Computed values

MACE-MPA-0+D3(BJ) (machine-learned potential) run on CClN [I4mm] finished: bulk modulus B0 = 17 GPa
HSE06 + spin-orbit coupling run on Bi₃SeS₃ [P2₁/m] finished: thermopower of the undoped material at room temperature assuming DOS-proportional scattering = -2 uV/K, thermopower of the undoped material at 600 K assuming DOS-proportional scattering = 3 uV/K, thermopower of the undoped material at 900 K assuming DOS-proportional scattering = 9 uV/K
DFT (r2SCAN) run on Sr₂InRh₃O₈ [R3m], at T = 300 K finished: lattice thermal conductivity = 2.6 W/(m·K), isotopically pure κph = 2.6 W/(m·K), κL at 100 nm grain size = 2.3 W/(m·K), lattice heat diffusivity = 1.1 mm²/s, CV/V = 2.28 MJ/(m³ K), mode-heat-capacity-weighted average anharmonic linewidth as a percentage of frequency = 3.1
r2SCAN shifted to the HSE06 gap run on AuRu(PO₄)₂ [P1̄] finished: calculated excess of the optical onset over the energy gap = 0.17 eV, photon energy at which the direct absorption coefficient reaches 10 μm⁻¹ = 2.06 eV, photovoltaic efficiency limit of a 0.5 μm film from direct optical transitions = 20.4 %
DFT (r2SCAN) run on LuF₃ [P3̄m1] finished: mean Bader charge on lutetium atoms = 2.40 e, mean Bader charge on fluorine atoms = -0.80 e
DFT (r2SCAN) run on MnIr₃Ga₂ [Immm] finished: maximum magnetic moment on an individual atom = 3.84 μ_B, Js = 0.00 T, abs((N_↑ − N_↓)/(N_↑ + N_↓)) at EF = 0.00 %, energy advantage of parallel spin alignment over the best alternative arrangement = -23 meV per magnetic atom
DFT (r2SCAN) run on CuPdP₂O₇ [C2] finished: electron density-of-states effective mass = 8.7 m₀, conduction-band effective DOS at room temperature = 6.5e+20 per cm³, energy separation to the next conduction band of the same spin = 0.47 eV, effective mass (holes) = 12 m₀, valence band DOS mass = 12 m₀, 300 K effective density of valence-band states NV = 1e+21 per cm³
DFT (r2SCAN) run on Hf₂RhAu [C2/m] (remark: metallic, and in good metals electrons carry most of the heat) finished: Pugh's ratio B/G = 3.18, longitudinal speed of sound = 3.99 km s⁻¹, shear wave velocity = 1.88 km s⁻¹, mean sound velocity vm = 2.11 km s⁻¹, T_Debye = 237 K, lower limit of lattice thermal conductivity = 0.61 W/(m·K)
HSEsol run on Cs₅AsS₄F₂ [Cm] finished: net magnetization = 0.00 Bohr magnetons per atom
DFT (r2SCAN) run on crystalline NbTaC₂ in contact with Al₂O₃, interfacial oxygen 7 nm⁻² (remark: a learned potential made the glass; this method failed its lab check) finished: gate electrode EWF = 4.602 eV
DFT (r2SCAN) run on VFeNiRh [Pmmm] finished: Fermi-level DOS projected onto V 3d orbitals (per eV per V atom) = 0.66, Fermi-level DOS projected onto Fe 3d orbitals (per eV per Fe atom) = 0.37, Fermi-level DOS projected onto Ni 3d orbitals (per eV per Ni atom) = 0.32, Fermi-level DOS projected onto Rh 4d orbitals (per eV per Rh atom) = 0.23
PET-MAD-S 1.6 (machine-learned potential) run on Zr₄RuPd [P4/mmm], neutral vacancy on the palladium sublattice, 24-atom cell, chemical potentials of the pure elements finished: E_form = 2.19 eV
r2SCAN+rVV10 run on KGdSiS₄ [P2₁] finished: splitting between the top valence band and the next same-spin band = 0.03 eV
r2SCAN+rVV10 run on PuICl₂ [Cmcm] finished: hole effective mass along the a axis = 3.2 m₀, effective hole mass along the crystallographic c axis = 8.1 m₀, hole effective mass along [010] = 8.3 m₀
r2SCAN+rVV10 run on Ag₃IBr₂ [Imm2] finished: iodine electric field gradient (Vzz) = -3.37 ×10²¹ V/m², η of the EFG at I = 0.83, absolute value of eQV_zz/h at the iodine nucleus = 56.0 MHz, frequency of the uppermost I NQR line = 15.2 MHz, bromine electric field gradient (Vzz) = -3.83 ×10²¹ V/m², η of the EFG at Br = 0.48
HSE06 + spin-orbit coupling run on Li₂CuAs [P6₃/mmc], p-type conduction finished: maximum power factor per unit relaxation time (PF/τ) at room temperature = 8.1 ×10¹⁰ W/(m K² s), maximum power factor per unit relaxation time (PF/τ) at 600 K = 23 ×10¹⁰ W/(m K² s), maximum power factor per unit relaxation time (PF/τ) at 900 K = 39 ×10¹⁰ W/(m K² s)
DFT (r2SCAN) run on Sr₂ScRh₄Sb₃ [P4̄m2] finished: Drude plasma frequency = 2.73 eV, rms band velocity at the Fermi level = 3.85 ×10⁵ m/s, product of resistivity and mean free path = 27.0 ×10⁻¹⁶ Ω m², plasma frequency along the direction where it is lowest = 2.58 eV, largest principal plasma frequency = 2.80 eV, product of resistivity and electron mean free path along the most favourable axis = 25.7 ×10⁻¹⁶ Ω m²
DFT (r2SCAN) run on Sc₁₄MgHf [P4/mmm] finished: NN Sc–Hf separation = 3.21 Å, shortest Sc–Sc distance = 3.22 Å, NN Sc–Mg separation = 3.29 Å
r2SCAN+rVV10 run on HfTe₂(0001) (P3̄m1)/TaRu(101) (P4/mmm) finished: work of separation per unit area = 1.26 J/m², minimum distance across the interface d_min = 2.68 Å, work function of HfTe₂ minus that of TaRu = 0.15 eV
r2SCAN+U run on Ba2MgMo4O10(SeO3)4 [P1] finished: slope of Eg versus pressure = 8.8 meV/GPa, calculated band gap volume deformation potential = -0.38 eV, calculated V(∂Eg^dir/∂V) = -0.27 eV, fractional change in magnetic moment per fractional change in volume = 0.05, bulk modulus = 42.8 GPa
a dielectric-dependent hybrid + spin-orbit coupling run on β-AlGaO₃/β-Ga₂O₃ heterojunction (substrate: β-Ga₂O₃(001)) finished: conduction band step from β-AlGaO₃ to β-Ga₂O₃ = -0.863 eV, calculated energy gap of β-AlGaO₃ = 6.044 eV, calculated energy gap of β-Ga₂O₃ = 5.041 eV
DFT (r2SCAN) run on Y₁₂Fe₆Sn [Im3̄] finished: shear modulus = 26.6 GPa, Young's modulus = 68.6 GPa, Poisson's ratio ν = 0.29, volumetric mass density = 5.31 g/cc, bulk modulus = 55.0 GPa, elastic anisotropy index Aᵁ = 0.10
DFT (r2SCAN) run on SrPd4Si [Pnma] finished: net magnetization = 0.00 Bohr magnetons per atom
DFT (r2SCAN) run on Mg₄IrPdIn₂ [P6̄m2] finished: 5p-projected electron count per In site in the occupied bands = 2.8, band center ε_5p − EF of occupied In states = -2.79 eV
r2SCAN+rVV10 run on melt-quenched amorphous Ge₀.₃₁Se₀.₄₆S₀.₂₃ (remark: a learned potential made the glass) finished: harmonic heat capacity at 100 K = 0.228 kJ/(kg K), harmonic heat capacity at 150 K = 0.284 kJ/(kg K), harmonic heat capacity at 200 K = 0.316 kJ/(kg K), harmonic heat capacity at 250 K = 0.335 kJ/(kg K), harmonic heat capacity at room temperature = 0.346 kJ/(kg K), harmonic heat capacity at 400 K = 0.359 kJ/(kg K)
WC run on SrY4In5 [P4/mmm], (110) surface, 8.0 Å film finished: electronic density of states near the Fermi level (within about 0.2 eV) = 0.946 states/eV per atom
DFT (PBEsol) run on Mg₂PbHg₃Se₃Te₃ [Cm] finished: lowest optical phonon frequency at Γ (imaginary shown as negative) = 25.29 cm^-1
r2SCAN+D3(BJ) run on ScSbS₃ [P2₁/m], freestanding sheet, layer count 2 finished: me* = 0.56 m₀
r2SCAN, from the Fermi surface run on Ba₄Hf₃TaO₁₂ [Im3̄m] finished: average plasma frequency = 2.55 eV
hybrid DFT (HSE06) run on melt-quenched amorphous Zr–O (33.3 at.% Zr and 66.7 at.% O), carbon incorporated on the oxygen site, avg. over sites (remark: this method failed its lab check; a learned potential made the glass) finished: transition level (2+/0) above Ev = 3.14 eV, transition level (2+/0) below Ec = 2.07 eV, transition level (0/2−) above Ev = 3.20 eV, transition level (0/2−) below Ec = 2.00 eV, transition level (+/2−) above Ev = 3.20 eV, transition level (+/2−) below Ec = 2.01 eV
r2SCAN+rVV10 run on In15WSe16S8 [P1] finished: ΔEf = -0.54 eV per atom
DFT (PBEsol) run on Ba₆NiCu [P3̄1c] finished: average volume per atom = 45.9 Å³/atom